[r2SCAN+rVV10] NbS4Ta (P-6m2, no. 187) (remark: the magnetic order is undecided): site magnetic moment (max.) = 0.44 μ_B, abs(P(EF)) = 59 %
[DFT (r2SCAN)] CoCrO4Rb2 (I-4, no. 82): site magnetic moment (max.) = 2.35 μ_B, magnetization = 0.09 T, energy change from FM to the most stable non-FM ordering = -110.8 meV per magnetic atom
[DFT (r2SCAN)] BBeLa (P-6m2, no. 187): site magnetic moment (max.) = 0.16 μ_B, magnetization = 0.03 T, abs(P(EF)) = 52 %, energy change from FM to the most stable non-FM ordering = 27 meV per magnetic atom
[DFT (r2SCAN)] GaLiRuTi (F-43m, no. 216) (remark: the magnetic order is undecided): site magnetic moment (max.) = 0.44 μ_B, magnetization = 0.12 T, abs(P(EF)) = 19 %, energy change from FM to the most stable non-FM ordering = 2.4 meV per magnetic atom
[r2SCAN+U] AsFeNiO5 (Imma, no. 74): site magnetic moment (max.) = 4.00 μ_B, magnetization = 0.37 T, energy change from FM to the most stable non-FM ordering = -44 meV per magnetic atom
[DFT (r2SCAN)] LiMoO6Os (P-421m, no. 113): site magnetic moment (max.) = 1.07 μ_B, magnetization = 0.00 T, energy change from FM to the most stable non-FM ordering = -160.9 meV per magnetic atom
[DFT (r2SCAN)] thortveitite-type manganous pyrophosphate (C2/m, no. 12): site magnetic moment (max.) = 4.22 μ_B, magnetization = 0.00 T, energy change from FM to the most stable non-FM ordering = -3 meV per magnetic atom
[DFT (r2SCAN)] Fe3Rh4Sb5 (P-43m, no. 215): site magnetic moment (max.) = 3.44 μ_B, magnetization = 0.59 T, abs(P(EF)) = 28 %, energy change from FM to the most stable non-FM ordering = 101.9 meV per magnetic atom
[r2SCAN+rVV10] CrO3V (R-3, no. 148): site magnetic moment (max.) = 2.35 μ_B, magnetization = 0.00 T, energy change from FM to the most stable non-FM ordering = -48 meV per magnetic atom
[DFT (r2SCAN)] O4PuSr (C2/m, no. 12) (remark: the magnetic order is undecided): site magnetic moment (max.) = 1.99 μ_B, magnetization = 0.29 T, energy change from FM to the most stable non-FM ordering = 0.0 meV per magnetic atom
[r2SCAN+rVV10] Ba2CuUO6 (I4/m): site magnetic moment (max.) = 0.65 μ_B, magnetization = 0.00 T, energy change from FM to the most stable non-FM ordering = -2 meV per magnetic atom
[DFT (PBE)] Gd2S4Zn (P21, no. 4): site magnetic moment (max.) = 6.89 μ_B, magnetization = 0.00 T, energy change from FM to the most stable non-FM ordering = -2.9 meV per magnetic atom
[r2SCAN+U] CsF6FePd (F-43m, no. 216): site magnetic moment (max.) = 4.04 μ_B, magnetization = 0.24 T, energy change from FM to the most stable non-FM ordering = 63 meV per magnetic atom
[r2SCAN+rVV10] Br4STi2 (Cm, no. 8): site magnetic moment (max.) = 0.80 μ_B, magnetization = 0.00 T, energy change from FM to the most stable non-FM ordering = -1 meV per magnetic atom
[DFT (r2SCAN)] YCr2Si2 (I4/mmm): site magnetic moment (max.) = 2.89 μ_B, magnetization = 0.00 T, abs(P(EF)) = 0.0 %, energy change from FM to the most stable non-FM ordering = -331 meV per magnetic atom
[DFT (r2SCAN)] Co4CrGa2Si (P4/mmm, no. 123): site magnetic moment (max.) = 1.82 μ_B, magnetization = 0.59 T, abs(P(EF)) = 49 %, energy change from FM to the most stable non-FM ordering = 16.9 meV per magnetic atom